Simulation summary

## monoclinic IrFe<sub>2</sub> in C2/m, (100) face, slab thickness = 16.7 Å
r2SCAN results
magnetic moment per atom: 2.2 μB per atom

## monoclinic VGaCd<sub>2</sub>Cs<sub>4</sub>Se<sub>8</sub> in C2
r2SCAN results
magnetic moment per atom: 0.0 μB per atom

## orthorhombic Al<sub>2</sub>GdCeO<sub>6</sub> in Imm2
r²SCAN+U results
magnetic moment per atom: 0.6 μB per atom

## Mn2ZrWO8 in Cmmm
r²SCAN+U results
magnetic moment per atom: 0.0 μB per atom

## orthorhombic CoSr<sub>5</sub>P<sub>4</sub> in Cmcm
r2SCAN results
magnetic moment per atom: 0.0 μB per atom

## CrAs2 in C2/m
r2SCAN results
magnetic moment per atom: 0.0 μB per atom

## orthorhombic Ni<sub>14</sub>CoMn in Amm2
r2SCAN results
magnetic moment per atom: 1.0 μB per atom

## Fe5Co2Ni in I4/mmm, -2% biaxial strain in the (001) plane
BEEF-vdW results
magnetic moment per atom: 2.2 μB per atom

## tetragonal In<sub>2</sub>ZnY<sub>3</sub> in P4/mmm
r2SCAN results
magnetic moment per atom: 0.0 μB per atom

## monoclinic Cu<sub>2</sub>Ag<sub>3</sub>Co in C2/m, 120° spiral magnetic order
PBEsol results
magnetic moment per atom: 0.0 μB per atom

## Ba2BiMgO6 in Fm-3m
r2SCAN results
magnetic moment per atom: 0.1 μB per atom

## orthorhombic NbLi<sub>2</sub>O<sub>3</sub> in Immm
r2SCAN results
magnetic moment per atom: 0.0 μB per atom